Simulation summary

Q: What does DFT (r2SCAN) give for intermetallic ZrPt₈ (I4/mmm)?
A: The cell volume (Z = 2) is 283.0 Å³.

Task: estimate the rVV10 result for Zr₄Se₂Te₃S₃ (Cm).
Answer: cell volume 666.4 Å³ and number of formula units Z 2

Q: What does DFT (r2SCAN) give for LuRhH₆ (lutetium rhodium hydride) (F4̄3m)?
A: The cell volume is 297.3 Å³ and the number of atoms in the cell is 32.

Q: What does PET-OMat-S (machine-learned potential) give for LiNCO (R3m)?
A: The cell volume (hexagonal axes, 12 atoms) is 134.3 Å³.

Task: estimate the DFT-PBEsol result for Sn₂SiGe₃ (P3m1).
Answer: cell volume (6 atoms) 156.3 Å³

Q: What does DFT (r2SCAN) give for LaAgOTe (R3̄m)?
A: The cell volume (hexagonal axes, 24 atoms) is 557.8 Å³.

Q: What does SCAN+rVV10 give for Hf₃TeSe (Cmcm)?
A: The cell volume (20 atoms) is 465.5 Å³.

Task: estimate the OFR2 result for HfS₂ (hafnium sulfide) (Pca2₁).
Answer: cell volume (12 atoms) 231.0 Å³

Task: estimate the hybrid DFT (HSE06) result for Ca7MgTi8O24 (I-4m2).
Answer: cell volume (Z = 2) 879.2 Å³ and volume per atom 10.99 Å³

Task: estimate the r2SCAN+rVV10 result for Rb₂NiCl₆ (rubidium nickel chloride) (P3̄m1).
Answer: cell volume 227.5 Å³, number of formula units Z 1 and volume per atom 25.28 Å³

Q: What does DFT (LDA) give for ZnNi₃S₄ (zinc nickel sulfide) (P4̄3m)?
A: The cell volume (8 atoms) is 120.2 Å³ and the volume per atom is 15.03 Å³.

Task: estimate the r2SCAN+rVV10 result for Ti₄V₂O₁₃ (titanium vanadium oxide) (C2/m).
Answer: cell volume 913.5 Å³, number of atoms in the cell 76 and volume per atom 12.02 Å³

Q: What does DFT (r2SCAN) give for Lu₂Zr₂S₇ (lutetium zirconium sulfide) (Fd3̄m)?
A: The cell volume is 2025 Å³ and the number of atoms in the cell is 88.

Task: estimate the PET-OMat-S (machine-learned potential) result for Co₆Ni₂SiGe₃ (P3m1).
Answer: cell volume 137.1 Å³ and number of formula units Z 1

Q: What does optB86b-vdW give for rock-salt LaSe?
A: The cell volume (Z = 4) is 223.1 Å³ and the volume per atom is 27.89 Å³.

Q: What does BLYP give for TaRh₂B₄ (tantalum rhodium boride) (Immm)?
A: The cell volume is 139.7 Å³ and the number of atoms in the cell is 14.

Task: estimate the r2SCAN+D3(BJ) result for ZrAl (P4/mmm).
Answer: cell volume (2 atoms) 37.81 Å³ and volume per atom 18.90 Å³

Q: What does r2SCAN+rVV10 give for intermetallic Li₃YIn₄ (R3̄m)?
A: The cell volume (hexagonal axes) is 505.4 Å³ and the number of atoms in the cell is 24.

Q: What does DFT (r2SCAN) give for LaIrH6 (R-3m)?
A: The cell volume (hexagonal axes, Z = 3) is 232.1 Å³.

Q: What does PET-OMat-S (machine-learned potential) give for intermetallic Ti₂CuAl₃ (P6₃/mmc)?
A: The cell volume is 184.2 Å³ and the number of formula units Z is 2.

Q: What does DFT (r2SCAN) give for NaTaS₂ (sodium tantalum sulfide) (P6̄m2)?
A: The cell volume is 70.92 Å³ and the number of atoms in the cell is 4.

Q: What does hybrid DFT (HSE06) give for Na₁₂Nb₄O₁₅(O₂) (P1)?
A: The cell volume (Z = 1) is 403.9 Å³ and the volume per atom is 12.24 Å³.

Q: What does DFT-PBEsol give for intermetallic TiPdNiGa (F4̄3m)?
A: The cell volume is 216.9 Å³ and the number of formula units Z is 4.

Task: estimate the r2SCAN+U result for pyrochlore Lu2V2O7 (Fd-3m).
Answer: cell volume (Z = 8) 971.5 Å³

Q: What does DFT (r2SCAN) give for Pb4CdTe5 (Immm)?
A: The cell volume (20 atoms) is 670.8 Å³.

Task: estimate the DFT (r2SCAN) result for CsTaF₆ (cesium tantalum fluoride) (F4̄3m).
Answer: cell volume 791.4 Å³ and number of atoms in the cell 32

Task: estimate the mBEEF result for InAlPAs (P222₁).
Answer: cell volume (8 atoms) 193.6 Å³

Task: estimate the r2SCANh result for K2PtH6 (Fm-3m).
Answer: cell volume (Z = 4) 533.5 Å³ and volume per atom 14.82 Å³

Task: estimate the r2SCAN+D3 result for GaV4S8 (F-43m).
Answer: cell volume (52 atoms) 894.4 Å³ and volume per atom 17.20 Å³

Task: estimate the hybrid DFT (HSE06) result for Ag9Zn (Pmmm).
Answer: cell volume (10 atoms) 174.2 Å³

Task: estimate the DFT-PBEsol result for MoWO₆ (molybdenum tungsten oxide) (P1̄).
Answer: cell volume (16 atoms) 213.8 Å³

Task: estimate the MACE-MPA-0 (machine-learned potential) result for LiZn2O3 (C2/c).
Answer: cell volume (48 atoms) 460.9 Å³